PET-MAD-S 1.6 (machine-learned potential) predicts that Cu2AsF (P-4m2) has a unit-cell volume (Z = 1) of 60.92 Å³. r²SCAN gives Ca4B6O13 (I-43m) a unit-cell volume of 491.7 Å³, a number of formula units Z of 2 and a volume per atom of 10.69 Å³. r²SCAN predicts that BeZn4S5 (R3m) has a unit-cell volume (hexagonal axes, 30 atoms) of 556.6 Å³. r²SCAN gives ScNiSi (Imm2) a unit-cell volume (36 atoms) of 530.3 Å³. r²SCAN gives Ni2HfZrS6 (P312) a unit-cell volume of 189.1 Å³ and a number of atoms in the cell of 10. GGA-PBE predicts that Ru2Ni2GeSi (P-6m2) has a unit-cell volume of 75.46 Å³ and a number of atoms in the cell of 6. r2SCAN+rVV10 gives K3Cu3P2 (R-3m) a unit-cell volume (hexagonal axes) of 541.9 Å³ and a number of formula units Z of 3. r²SCAN gives lithium hexafluorostannate (Li2SnF6) (P-31m) a unit-cell volume (Z = 1) of 95.66 Å³ and a volume per atom of 10.63 Å³. GGA-PBEsol predicts that gallium phosphate (GaPO4) (I-4) has a unit-cell volume (12 atoms) of 180.2 Å³. SG4 predicts that FrRbAg2Te2 (C2/m) has a unit-cell volume of 422.7 Å³ and a number of formula units Z of 2. SevenNet-l3i5 (machine-learned potential) gives Mg4AgAu3 (Im-3m) a unit-cell volume of 290.8 Å³ and a number of atoms in the cell of 16. PET-OMat-S (machine-learned potential) predicts that HfNbV2O8 (Pmmm) has a unit-cell volume of 139.3 Å³ and a number of formula units Z of 1. r2SCAN+rVV10 predicts that RhBiPo (P2_13) has a unit-cell volume of 295.2 Å³, a number of formula units Z of 4 and a volume per atom of 24.60 Å³. OFR2 predicts that Y2TeSe (P4mm) has a unit-cell volume of 103.7 Å³ and a number of formula units Z of 1. EAM (force field) predicts that alpha2-trititanium aluminide has a unit-cell volume (Z = 2) of 137.6 Å³. GGA-PBEsol gives KTlBa2Br6 (R3) a unit-cell volume (hexagonal axes, 30 atoms) of 1234 Å³. GGA-PBEsol predicts that cupric oxide (CuO) (P4_2/mmc) has a unit-cell volume (Z = 2) of 42.83 Å³ and a volume per atom of 10.71 Å³. r2SCAN+rVV10 predicts that SmSb3Se6 (P2_1/m) has a unit-cell volume (Z = 2) of 561.8 Å³. r²SCAN gives Nb5Ru (P4/mmm) a unit-cell volume of 103.0 Å³, a number of formula units Z of 1 and a volume per atom of 17.17 Å³. MS-B86bl predicts that Ga5AlN6 (Cmmm) has a unit-cell volume (24 atoms) of 225.2 Å³. r2SCAN+rVV10 predicts that CaAgCl3 (R3c) has a unit-cell volume (hexagonal axes, 30 atoms) of 755.4 Å³ and a volume per atom of 25.18 Å³. r²SCAN gives FeAg12In3 (P4/mmm) a unit-cell volume (Z = 1) of 285.8 Å³. SevenNet-l3i5 (machine-learned potential) gives NaLiS2 (P3m1) a unit-cell volume of 157.5 Å³ and a number of formula units Z of 2. GGA-PBEsol gives La2Cr2CSi2 (I4/mmm) a unit-cell volume (Z = 2) of 248.9 Å³ and a volume per atom of 17.78 Å³.